beta-BaZrF$_{6}$ by GGA-PBEsol -> cell volume 474.0 Å³, number of atoms in the cell 32, volume per atom 14.81 Å³
V2CAs [P63/mmc] by GGA-PBE -> conventional cell volume (Z = 2) 95.36 Å³
trigonal Na$_{2}$CuBr$_{3}$ [P-3m1, no. 164] by GGA-PBEsol -> unit cell volume (6 atoms) 138.2 Å³
Cu3Cd2Mn3Tc8O24 [Pm-3] by r²SCAN+U -> unit-cell volume (40 atoms) 432.4 Å³
tetragonal V$_{2}$RhPt [P4/mmm, no. 123] by GGA-PBEsol -> conventional cell volume (4 atoms) 53.87 Å³
triclinic C$_{9}$H$_{15}$NO$_{4}$ [P-1, no. 2] by r²SCAN+rVV10 -> volume of the conventional unit cell (Z = 2) 464.0 Å³
orthorhombic Ga$_{2}$AlN$_{3}$ [Imm2, no. 44] by mBEEF -> cell volume V (12 atoms) 131.9 Å³
orthorhombic YPd [Cmcm, no. 63] by HSE06 hybrid DFT -> cell volume V (8 atoms) 179.7 Å³
monoclinic Pb$_{6}$Sn$_{4}$SeS$_{3}$Te$_{6}$ [C2, no. 5] by DFT-LDA -> unit cell volume 1150 Å³, number of formula units Z 2
tetragonal AuLiCuPSe$_{4}$ [I-4, no. 82] by SCAN0 -> volume of the unit cell (Z = 2) 347.5 Å³, volume per atom 21.72 Å³
trigonal ordered Al$_{0.25}$Ga$_{0.75}$SF [P3m1, no. 156] by HSE06+D3 -> unit cell volume (12 atoms) 233.0 Å³
orthorhombic Pd$_{2}$Pt$_{3}$Ni$_{2}$ [Fmm2, no. 42] by GGA-PBEsol -> unit-cell volume 381.2 Å³, number of formula units Z 4